First-principles data

At the DFT-PBEsol level, Ba3CaTeSe3 [Amm2] shows a unit cell volume (16 atoms) of 548.1 Å³. According to r2SCAN+rVV10, Na3Se4 [Pm] has a unit cell volume of 708.7 Å³ and a number of formula units Z of 4. According to DFT-PBEsol, Na2Cu2ZrO4 [C2/m] has a unit cell volume (18 atoms) of 231.0 Å³. At the DFT-PBEsol level, La4Cu6MnS10 [P-1] shows a unit cell volume (Z = 1) of 388.9 Å³. At the DFT (LDA) level, ScPd2Ga2 [P-3m1] shows a unit cell volume of 83.71 Å³ and a number of atoms in the cell of 5. At the hybrid DFT (HSE06) level, Ca2PdH4 [I4/mmm] shows a unit cell volume (Z = 2) of 176.0 Å³ and a volume per atom of 12.57 Å³. At the DFT (r2SCAN) level, VRh6Zn [P4/mmm] shows a unit cell volume of 108.4 Å³ and a number of atoms in the cell of 8. At the optB88-vdW level, SrRu2Se6 [P-31m] shows a unit cell volume (Z = 1) of 210.2 Å³ and a volume per atom of 23.36 Å³. At the DFT (r2SCAN) level, zinc germanium dinitride (ZnGeN2) [R3m] shows a unit cell volume (hexagonal axes) of 138.4 Å³, a number of formula units Z of 3 and a volume per atom of 11.53 Å³. At the MACE-MPA-0 (machine-learned potential) level, ordered In0.5Ga0.5As [P3m1] shows a unit cell volume (8 atoms) of 214.7 Å³. According to DFT (r2SCAN), Ag7Pb [Fm-3m] has a unit cell volume (32 atoms) of 594.8 Å³. At the DFT (r2SCAN) level, Pd2In3 [P-3m1] shows a unit cell volume of 100.2 Å³ and a number of formula units Z of 1. According to PET-OMat-S (machine-learned potential), ordered InP0.2Sb0.8 [R3m] has a unit cell volume (hexagonal axes) of 1034 Å³ and a number of atoms in the cell of 30. According to rev-vdW-DF2, HfSSe [P6_3mc] has a unit cell volume (Z = 2) of 142.3 Å³. At the DFT-PBEsol level, ScMnO3 [P63/mmc] shows a unit cell volume (Z = 2) of 109.1 Å³. At the PET-MAD-S 1.6 (machine-learned potential) level, lithium hexafluorophosphate (LiPF6) [Fm-3m] shows a unit cell volume of 382.6 Å³ and a number of atoms in the cell of 32. At the PET-OMat-S (machine-learned potential) level, Sr2Pd3 [Immm] shows a unit cell volume of 240.2 Å³ and a number of atoms in the cell of 10. According to r2SCAN+rVV10, Mn5Si3-type pentatitanium trisilicide has a unit cell volume (Z = 2) of 243.8 Å³. According to HSEsol, PbVO2(SeO3)F [Pbca] has a unit cell volume of 1018 Å³ and a number of formula units Z of 8. At the DFT (r2SCAN) level, MoRh3Al2 [P4/mmm] shows a unit cell volume (6 atoms) of 81.73 Å³. At the MACE-MPA-0 (machine-learned potential) level, In3PBi2 [P4/mmm] (remark: doubtful: it relaxed to a cell whose proportions differ from the given one's by over 8%) shows a unit cell volume of 162.2 Å³ and a number of atoms in the cell of 6. At the r2SCAN+rVV10 level, CsAs2Te4 [P1] shows a unit cell volume of 525.0 Å³, a number of formula units Z of 2 and a volume per atom of 37.50 Å³. At the DFT-PBEsol level, Ba2Pd2SeS3 [P-1] shows a unit cell volume of 407.6 Å³ and a number of atoms in the cell of 16. According to PET-OMAD-S (machine-learned potential), AlB2-type BaGa2 [P6/mmm] has a unit cell volume of 83.99 Å³ and a number of atoms in the cell of 3. At the DFT-PBEsol level, ZnAl2GeN4 [I-42m] shows a unit cell volume (16 atoms) of 174.1 Å³. According to PET-OMAD-S+D3(BJ) (machine-learned potential), distrontium stannate (Sr2SnO4) [P4_2/ncm] has a unit cell volume of 404.5 Å³ and a number of formula units Z of 4. At the optB86b-vdW level, LuTiAl6 [P-6m2] shows a unit cell volume (8 atoms) of 135.7 Å³. At the DFT (r2SCAN) level, LaRhTl4Si2 [P4/mmm] shows a unit cell volume of 192.1 Å³, a number of atoms in the cell of 8 and a volume per atom of 24.01 Å³. According to MACE-MPA-0+D3(BJ) (machine-learned potential), NbOBr2I [C2] has a unit cell volume (20 atoms) of 554.9 Å³. According to PBEsol+D3(BJ), Ba2AgCuAs2 [P-6m2] has a unit cell volume of 146.2 Å³ and a number of atoms in the cell of 6. At the DFT (r2SCAN) level, CaCdYZn [P4mm] shows a unit cell volume (4 atoms) of 100.6 Å³. According to DFT-PBEsol, Ti5B2Si [I4/mcm] has a unit cell volume (32 atoms) of 419.9 Å³.